Simulation summary

compound & functional & remark & vibrational entropy at 300 K [k_B per atom] & zero-point vibrational energy [meV atom⁻¹] \\
\hline
amorphous S$_{37}$Se$_{37}$Sb$_{26}$ & r²SCAN+rVV10 & a learned potential made the glass & 4.83 & 28.9 \\
amorphous Fe73B22Si5 & r2SCAN & a learned potential made the glass & 2.84 & 52.3 \\
amorphous La74Ti26 oxide & r²SCAN+rVV10 & a learned potential made the glass & 2.90 & 56.1 \\
amorphous Y$_{2}$O$_{3}$-ZnO-SiO$_{2}$ (molar ratio 23.5:44.4:32.1) & r²SCAN+rVV10 & a learned potential made the glass & 2.39 & 72.6 \\
amorphous Si$_{0.36}$C$_{0.44}$H$_{0.2}$ (density 2.317 g/cm³) & r²SCAN+rVV10 & a learned potential made the glass & 1.075 & 139 \\
amorphous Ge$_{46}$Se$_{31}$Ga$_{12}$As$_{11}$ & r²SCAN+rVV10 & a learned potential made the glass & 4.47 & 28.9 \\
amorphous S$_{39}$Ge$_{37}$Sb$_{24}$ & r²SCAN+rVV10 & a learned potential made the glass & 4.33 & 32.5 \\
amorphous Sc$_{2}$O$_{3}$-Al$_{2}$O$_{3}$-HfO$_{2}$ (molar ratio 27.9:27.1:45) & r²SCAN+rVV10 & a learned potential made the glass & 2.04 & 75.9 \\
amorphous Y70Al11Zr10Hf9 oxide & r²SCAN+rVV10 & a learned potential made the glass & 2.45 & 63.8 \\
amorphous S$_{58}$Ge$_{42}$ & r²SCAN+rVV10 & a learned potential made the glass & 3.82 & 39.2 \\
amorphous B$_{36}$Si$_{64}$ (density 2.424 g/cm³) & r²SCAN+rVV10 & a learned potential made the glass & 1.97 & 77.1 \\
amorphous Si$_{0.91}$B$_{0.09}$O$_{1.33}$N$_{0.42}$ & r²SCAN+rVV10 & a learned potential made the glass & 1.52 & 109 \\
amorphous C$_{72}$B$_{28}$ (density 2.901 g/cm³) & r²SCAN+rVV10 & a learned potential made the glass & 0.603 & 153 \\
amorphous Fe46Ni30P24 & r2SCAN & a learned potential made the glass & 3.43 & 39.9 \\
amorphous Te$_{75}$As$_{15}$Si$_{10}$ & r²SCAN+rVV10 & a learned potential made the glass & 5.65 & 22.1 \\
amorphous C89H11 at 2.505 g/cm³ & r²SCAN+rVV10 & a learned potential made the glass & 0.562 & 184 \\
amorphous In$_{2}$O$_{3}$-MgO (molar ratio 69.5:30.5) & r²SCAN+rVV10 & a learned potential made the glass & 2.61 & 61.2 \\
amorphous Se$_{40}$Sb$_{35}$Ge$_{25}$ & r²SCAN+rVV10 & a learned potential made the glass & 5.16 & 23.9 \\
amorphous Co$_{41}$B$_{24}$P$_{20}$Fe$_{15}$ & r2SCAN & a learned potential made the glass & 2.60 & 57.4 \\
amorphous HfO$_{2}$-ZrO$_{2}$-Al$_{2}$O$_{3}$-SiO$_{2}$ (molar ratio 71.6:17.9:5.3:5.3) & r²SCAN+rVV10 & a learned potential made the glass & 2.29 & 71.6 \\
amorphous SiO$_{2}$-B$_{2}$O$_{3}$-Li$_{2}$O (molar ratio 88.3:6.1:5.6) & r²SCAN+rVV10 & a learned potential made the glass & 1.71 & 105 \\
amorphous Nb$_{2}$O$_{5}$-Ta$_{2}$O$_{5}$-HfO$_{2}$ (molar ratio 36.9:27:36.1) & r²SCAN+rVV10 & a learned potential made the glass & 2.43 & 71.0 \\
amorphous Se$_{54}$As$_{46}$ & r²SCAN+rVV10 & a learned potential made the glass & 5.00 & 26.4 \\
amorphous Ta52Nb41Ge7 oxide & r²SCAN+rVV10 & a learned potential made the glass & 2.41 & 72.2 \\
amorphous Si$_{0.1}$C$_{0.63}$N$_{0.07}$H$_{0.2}$ (density 2.733 g/cm³) & r²SCAN+rVV10 & a learned potential made the glass; the glass is under strong stress & 0.645 & 187 \\
amorphous Zr$_{0.82}$La$_{0.18}$O$_{0.92}$N$_{0.66}$ & r²SCAN+rVV10 & a learned potential made the glass & 2.44 & 64.8 \\
amorphous C$_{48}$B$_{26}$N$_{26}$ (density 3.254 g/cm³) & r²SCAN+rVV10 & a learned potential made the glass; the glass is under strong stress & 0.522 & 162 \\
amorphous Si$_{0.79}$Ca$_{0.21}$O$_{0.97}$N$_{0.55}$ & r²SCAN+rVV10 & a learned potential made the glass & 1.67 & 99.1 \\
amorphous B$_{0.1}$C$_{0.76}$H$_{0.14}$ (density 1.926 g/cm³) & r²SCAN+rVV10 & a learned potential made the glass & 0.726 & 178 \\
amorphous Hf$_{0.51}$Y$_{0.28}$Al$_{0.21}$O$_{0.75}$N$_{0.67}$ & r²SCAN+rVV10 & a learned potential made the glass & 2.39 & 69.7 \\
amorphous SiO$_{2}$-SrO-MgO (molar ratio 77:14:9) & r²SCAN+rVV10 & a learned potential made the glass & 1.91 & 96.6 \\
amorphous Te$_{48}$Se$_{29}$Ge$_{23}$ & r²SCAN+rVV10 & a learned potential made the glass & 5.46 & 22.7 \\